formula; symmetry; theory; remark; result
In6MoO12; R-3, No. 148; r2SCAN; -; "unit cell volume (hexagonal axes) 697.7 Å³; number of formula units Z 3"
SrClI; Pnma, No. 62; rVV10; -; "unit cell volume 373.3 Å³; number of formula units Z 4; volume per atom 31.11 Å³"
Sc3AlO; Pm-3m; r2SCAN+rVV10; -; unit cell volume (5 atoms) 82.95 Å³
HfSi2C3; P3m1, No. 156; MS1; -; "unit cell volume 145.8 Å³; number of formula units Z 2"
MgZnO2; I-42d; r2SCAN; -; unit cell volume (16 atoms) 189.0 Å³
FeSi17N24; Pm, No. 6; PBE0; -; "unit cell volume 440.6 Å³; number of atoms in the cell 42; volume per atom 10.49 Å³"
Mg2AsI; R3m, No. 160; PBEsol; -; "unit cell volume (hexagonal axes) 374.7 Å³; number of formula units Z 3; volume per atom 31.22 Å³"
rock-salt LiCl; -; r2SCAN; -; "unit cell volume 134.0 Å³; number of atoms in the cell 8"
RbLiTeI6; P312, No. 149; PBEsol+D3; doubtful: it relaxed to a cell whose proportions differ from the given one's by over 8%; unit cell volume (Z = 1) 366.5 Å³
SrCa3Ru4P4; I4mm, No. 107; optB88-vdW; -; "unit cell volume 515.4 Å³; number of formula units Z 2"
ZnTlGaO4; R3m, No. 160; PET-MAD-S 1.6+D3(BJ) (machine-learned potential); -; unit cell volume (hexagonal axes, Z = 3) 254.5 Å³
Rb5SiAs3; Pnma, No. 62; r2SCAN+rVV10; -; "unit cell volume 1217 Å³; number of atoms in the cell 36; volume per atom 33.80 Å³"